First-principles data

r2SCAN meta-GGA gives Ba$_3$Al$_2$N$_4$ (C2/c, #15) (calculated at 300 K) a median mean free path Λ of thermal energy carriers of 4.1 nm, a median phonon group velocity (heat-carrying modes) of 2.0 km s⁻¹ and a τ$_{median}$ of heat-conducting phonons of 3.7 ps.
r2SCAN meta-GGA predicts that η-Nb$_3$Cr$_3$C (calculated at 300 K) has a median mean free path Λ of thermal energy carriers of 120 nm, a median phonon group velocity (heat-carrying modes) of 3.7 km s⁻¹ and a τ$_{median}$ of heat-conducting phonons of 27 ps.
r2SCAN meta-GGA predicts that BaCoOS (Cmcm) (at 600 K) has a median mean free path Λ of thermal energy carriers of 11 nm, a median phonon group velocity (heat-carrying modes) of 2.3 km s⁻¹ and a τ$_{median}$ of heat-conducting phonons of 4.4 ps.
r2SCAN meta-GGA gives Sr$_4$Hf$_3$SnO$_{12}$ (P$\bar{1}$, #2) (calculated at 300 K) a median mean free path Λ of thermal energy carriers of 26 nm, a median phonon group velocity (heat-carrying modes) of 2.9 km s⁻¹ and a τ$_{median}$ of heat-conducting phonons of 8.4 ps.
r2SCAN meta-GGA predicts that Ba2CaTeO6 (Fm-3m) (at 600 K) has a median mean free path Λ of thermal energy carriers of 4.0 nm, a median phonon group velocity (heat-carrying modes) of 3.0 km s⁻¹ and a τ$_{median}$ of heat-conducting phonons of 1.8 ps.
r2SCAN+rVV10 gives KZnAs (P$\bar{6}$m2, #187) (calculated at 300 K) a median mean free path Λ of thermal energy carriers of 25 nm, a median phonon group velocity (heat-carrying modes) of 2.7 km s⁻¹ and a τ$_{median}$ of heat-conducting phonons of 9.0 ps.
r2SCAN+U predicts that CrVF$_6$ (R$\bar{3}$, #148) (calculated at 300 K) has a median mean free path Λ of thermal energy carriers of 27 nm, a median phonon group velocity (heat-carrying modes) of 3.7 km s⁻¹ and a τ$_{median}$ of heat-conducting phonons of 7.1 ps.
r2SCAN+rVV10 predicts that CdS (P42/mnm) (at 300 K) has a median mean free path Λ of thermal energy carriers of 28 nm, a median phonon group velocity (heat-carrying modes) of 1.6 km s⁻¹ and a τ$_{median}$ of heat-conducting phonons of 15 ps.